First-principles data

Sr2PtGa3 (space group P63/mmc, #194) | r2SCAN | mean Bader charge (Sr) 1.28 e | mean Bader charge (Pt) -1.51 e | mean Bader charge (Ga) -0.35 e
BaSi6 deposited on InAlAs2(110) | r2SCAN with HSE06 band edges (remark: this method failed its lab check) | electron barrier 0.47 eV | hole barrier 0.89 eV
Ge5SiC2 (space group R3m, #160) | LDA | volume 16 Å³ per atom
Cs2NbTeS2 (space group C2/m, #12) | r2SCAN+rVV10 | mean Bader charge (Cs) 0.81 e | mean Bader charge (Nb) 1.57 e | mean Bader charge (Te) -0.99 e | mean Bader charge (S) -1.10 e
hexagonal Rb3Bi (space group P63/mmc) | r2SCAN+SOC (remark: The undoped crystal's own electrons and holes change the coefficient by 10 μV/K or more up to 10²⁰ per cm³ at 300 K, up to 10²¹ at 600 K and up to 10²¹ at 900 K, and the second set's often at heavier doping and lower temperature too. Those values, of which some even have their sign reversed, hang on the overlap, and on giving electrons and holes the same relaxation time. r2SCAN can close a real gap. HSE06 gives these bands no gap) | undoped Seebeck coefficient with scattering by density of states (300 K) -15 μV/K | undoped Seebeck coefficient with scattering by density of states (600 K) -22 μV/K | undoped Seebeck coefficient with scattering by density of states (900 K) -23 μV/K
SrCaPb2TeSe3 (space group Pm) | HSE06 | highest zone-centre vibration of the computed cell 184.9 cm⁻¹
Co2AgAl3 (space group P3m1, #156), cell parameters taken from Co2CuAl3 | LDA | magnetic moment 0.5 μB per atom
BiFeTaO6 (space group P42nm, #102) | r2SCAN+U | states at Fermi level with spin-orbit coupling 0.07 per eV per atom
In2BiSe (space group I41/amd, #141) | r2SCAN+rVV10 | interband ε2 (3 eV) 17 | interband ε2 (5 eV) 5.3
Ba2RhPdZn6 (space group Fm-3m, #225) | r2SCAN | colour CIELAB (L*) 69 | colour CIELAB (a*) -1 | colour CIELAB (b*) -14 | colour CIELAB (C*) 14
Mo2CrSi (space group P42/mmc, #131) | r2SCAN | reflectance (450 nm) 55 % | reflectance (550 nm) 61 % | reflectance (633 nm) 59 % | reflectance (650 nm) 59 %
LaMn2C2 (space group Fddd, #70) | r2SCAN (remark: metallic, and in good metals electrons carry most of the heat) | bulk over shear modulus 2.64 | longitudinal sound speed 5.02 km/s | transverse sound speed 2.52 km/s | mean sound speed 2.82 km/s | Debye temperature 357 K | minimum lattice thermal conductivity 1.0 W/(m K)
BaSrSc2Se6 (space group Cm, #8), cell parameters taken from BaSrSc2Te6 | r2SCAN | theoretical smallest direct gap 2.430 eV
MgHgSn2P4 (space group I-4) | MACE-MPA-0 (machine-learned potential) | volume 26 Å³ per atom
C4H6N2Te2Ge (space group Pmmn) | LDA | electron effective mass 1.23 electron masses
cubic lutetium sesquioxide, point defect Lu_i | r2SCAN with HSE06 band edges (remark: further charges may be stable) | zero phonon line (hole capture at charge +2) 3.80 eV | relaxation energy (hole capture at charge +2) 0.97 eV | mean phonon energy (hole capture at charge +2) 48 meV | lower bound on the Huang Rhys factor (hole capture at charge +2) 20.2 | classical barrier to nonradiative capture (hole capture at charge +2) 2.07 eV | emission peak if radiative (hole capture at charge +2) 2.83 eV
MnNiRuZn (space group P4mm) | r2SCAN | plasma frequency 3.91 eV | rms Fermi velocity 3.31 ×10⁵ m/s | resistivity times mean free path 12.6 ×10⁻¹⁶ Ω m² | lowest plasma frequency 2.94 eV | highest plasma frequency 4.32 eV | resistivity times mean free path along best axis 10.6 ×10⁻¹⁶ Ω m²
TiAl3-type TaNi3, biaxially strained by +2.4% in the (100) plane, cell otherwise fixed | r2SCAN (remark: without LO-TO splitting) | highest zone-center phonon 234 cm⁻¹
Na4CoPoO6 (space group P2/c, #13) | r2SCAN+U | magnetic moment 0.2 μB per atom
MgY4Se7 (space group Cm, #8), uniaxial strain ∥ [010]: +1% | mBEEF | theoretical band gap 1.2 eV
Te-As-Se glass (30 at.% As and 21 at.% Se, balance Te) | r2SCAN+rVV10 (remark: a learned potential made the glass) | density 5.218 g/cm³ | Young's modulus 17.3 GPa | mean coordination 2.41 | mean bond length 2.623 Å | formation energy 0.0772 eV/atom
CsRbGeSe3 (space group C2/m, #12) | r2SCAN+rVV10 | distance to the next valence band 0.00 eV
Ca2Rh4GeP3 (space group P-4m2, #115) | r2SCAN | field gradient Vzz (Ca) 0.94 ×10²¹ V/m² | field gradient's asymmetry (Ca) 0.70 | quadrupole coupling size (Ca) 0.924 MHz | highest NQR line (Ca) 0.188 MHz | field gradient Vzz (Ge) -11.9 ×10²¹ V/m² | field gradient's asymmetry (Ge) 0.00
AlTa4Te8 (space group F-43m) | HSE06 | sizes of the largest moments within atomic spheres (Ta) 0.14 μB
YNi6Pt6 (space group Immm, #71) | r2SCAN | theoretical band gap with spin-orbit coupling 0.00 eV
ScCr2Te4 (space group C2/m, #12) | r2SCAN+rVV10 | elastic constant (C44) 27.9 GPa | elastic constant (C55) 27.9 GPa | elastic constant (C66) 34.8 GPa | elastic constant (C15) -4.9 GPa | elastic constant (C25) 0.9 GPa | elastic constant (C35) 6.5 GPa
Ba24Zr3RuO31S (space group Cm, #8) | r2SCAN | density 5.48 g/cm³ | cohesive energy 5.52 eV/atom
LiCuO (space group I4/mmm, #139), point defect Cl_O, growth conditions most conducive to defect formation | r2SCAN with HSE06 band edges | formation energy with Fermi level at valence band top (charge +1) 1.88 eV | formation energy with Fermi level at valence band top (charge 0) 3.07 eV | formation energy with Fermi level at valence band top (charge -1) 4.86 eV
SrY3S4 (space group Cmmm, #65) | r2SCAN | mean Bader charge (Sr) 1.39 e | mean Bader charge (Y) 1.77 e | mean Bader charge (S) -1.67 e
Al2O3 glass, point defect Sr_Al | HSE06 (remark: this method missed its lab check; a learned potential made the glass) | standard deviation over sites of the vertical level above valence band (charge 0 to -1) 0.28 eV
Mg8Ga (0 0 1) surface (space group I4/mmm, #139), film 6.6 angstroms in thickness | WC | density of states within about 0.2 eV of the Fermi level 0.562 states/eV per atom
wurtzite aluminium nitride, Li_Al–H_i complex | HSE06 (remark: shallow levels aren't counted) | highest stable charge 1 e | lowest stable charge -3 e